Computed values

Ca2CuNiN2 in Pmmm by r²SCAN → bulk modulus 110 GPa
hexagonal HfCuSn in P-6m2 by optB88-vdW → energy of formation -0.20 eV per atom
Cu2HgSiTeS3 in Cm by r²SCAN+SOC (remark: The undoped crystal's own electrons and holes change the coefficient by 10 μV/K or more up to 10¹⁸ per cm³ at 600 K and up to 10¹⁹ at 900 K, and the second set's often at heavier doping and lower temperature too. Those values, of which some even have their sign reversed, hang on the gap, and on giving electrons and holes the same relaxation time. r2SCAN usually makes a gap too narrow. HSE06 gives these bands a gap of 1.21 eV) → undoped conductivity over relaxation time (third, 300 K) 8e-05 ×10¹⁸ per Ω m s, undoped conductivity over relaxation time (third, 600 K) 0.034 ×10¹⁸ per Ω m s, undoped conductivity over relaxation time (third, 900 K) 0.31 ×10¹⁸ per Ω m s
BiOBr/HfSeS heterobilayer by r²SCAN+rVV10 → binding energy 12.0 meV/Å², spacing 3.41 Å, interface dipole -0.0445 eV